DFT results

Q: What does Stillinger-Weber (force field) give for Cd₃Hg₅S₆Se₂ in P3m1, No. 156?
A: The unit-cell volume is 411.4 Å³ and the number of formula units Z is 1.

Task: estimate the r2SCAN+rVV10 result for Zn₂InPSe₂ in Imm2, No. 44.
Answer: unit-cell volume 282.1 Å³ and number of atoms in the cell 12

Q: What does DFT (r2SCAN) give for Rb₃Cu₃W₂S₇ in P2₁, No. 4?
A: The unit-cell volume (Z = 2) is 835.8 Å³ and the volume per atom is 27.86 Å³.

Task: estimate the DFT (r2SCAN) result for CaPaF6 in Fm-3m.
Answer: unit-cell volume (Z = 4) 707.5 Å³